compound  symmetry  theory  result
Cs2HfPbSe4  P2/m  r2SCANh  unit-cell volume (Z = 1) 257.2 Å³
Hg6SSe5  P3m1  AM05  unit-cell volume (12 atoms) 349.1 Å³
PbNbO3  Pm-3m  DFT-LDA  unit-cell volume 64.38 Å³; number of formula units Z 1
GdMg10Y  C2/m  PBEsol+U  unit-cell volume 579.1 Å³; number of formula units Z 2
CdGa2HfO6  P-3m1  rVV10  unit-cell volume (Z = 1) 122.7 Å³
BaGeMg4Si2  P4/mmm  r2SCAN meta-GGA  unit-cell volume 182.9 Å³; number of formula units Z 1; volume per atom 22.87 Å³
AlHf4N3  P63/mmc  DFT (PBEsol)  unit-cell volume 213.3 Å³; number of formula units Z 2
AlAuCu  P3m1  DFT (PBEsol)  unit-cell volume 43.28 Å³; number of formula units Z 1
NaLiTa2O6  R32  MACE-MPA-0 (machine-learned potential)  unit-cell volume (hexagonal axes) 348.9 Å³; number of formula units Z 3
Dy3Ni6Si2  Im-3m  r2SCAN meta-GGA  unit-cell volume 657.8 Å³; number of formula units Z 4; volume per atom 14.95 Å³
Ti3Pd2PtIn3  P-62m  DFT (PBEsol)  unit-cell volume (Z = 1) 154.5 Å³; volume per atom 17.17 Å³
HgPb2SSe2  Cmc21  DFT (PBEsol)  unit-cell volume (24 atoms) 650.6 Å³
AsBiO4  Pmn21  r2SCAN meta-GGA  unit-cell volume (Z = 2) 175.2 Å³; volume per atom 14.60 Å³
CdHg2S4Zn  I-42m  r2SCAN+rVV10  unit-cell volume 379.4 Å³; number of formula units Z 2
Al10Na7Ni3O24  Amm2  r2SCAN meta-GGA  unit-cell volume (Z = 2) 873.0 Å³
RbCdCO3F  P-6m2  BLYP  unit-cell volume (Z = 1) 111.4 Å³; volume per atom 15.92 Å³
Al2AuZr2  P4/mbm  DFT (PBEsol)  unit-cell volume 184.3 Å³; number of formula units Z 2
γ-LiFeO2  I41/amd  r2SCAN meta-GGA  unit-cell volume (Z = 4) 142.1 Å³; volume per atom 8.881 Å³
CuGaSn  R-3m  PET-OMAD-S (machine-learned potential)  unit-cell volume (hexagonal axes) 338.9 Å³; number of atoms in the cell 18; volume per atom 18.83 Å³
Be3Cd3S5Se  P3m1  DFT (PBEsol)  unit-cell volume (Z = 1) 235.4 Å³; volume per atom 19.61 Å³
LaAlO3  P3m1  DFT (PBEsol)  unit-cell volume (Z = 1) 64.77 Å³
γ-CuMoO4  -  r2SCAN+U  unit-cell volume 460.4 Å³; number of atoms in the cell 36; volume per atom 12.79 Å³
BaLa6Hf14N21  P-3  r2SCAN meta-GGA  unit-cell volume (42 atoms) 567.8 Å³
CGeHfSn  R3m  r2SCAN meta-GGA  unit-cell volume (hexagonal axes) 236.2 Å³; number of atoms in the cell 12
AgCd2GaS4  Pmn21  BLYP  unit-cell volume 409.4 Å³; number of formula units Z 2
NbP2Ta  Pc  DFT (PBEsol)  unit-cell volume (8 atoms) 124.0 Å³
MgV3O9  C2/c  r2SCAN meta-GGA  unit-cell volume (52 atoms) 827.3 Å³; volume per atom 15.91 Å³
Au2NiO4  I4/mmm  r2SCAN+U  unit-cell volume (Z = 4) 406.3 Å³
ZrTiO4  P4/mmm  rigid-ion Morse (force field)  unit-cell volume 63.29 Å³; number of atoms in the cell 6; volume per atom 10.55 Å³
fluorite-type H2Lu  Fm-3m  PET-OMAD-S (machine-learned potential)  unit-cell volume (Z = 4) 122.8 Å³; volume per atom 10.23 Å³
Mo2S5Se3W2  P3m1  PBE+D3(BJ)  unit-cell volume 218.4 Å³; number of formula units Z 1
Ba(IO3)2·H2O  C2/c  LAK  unit-cell volume 730.6 Å³; number of formula units Z 4; volume per atom 15.22 Å³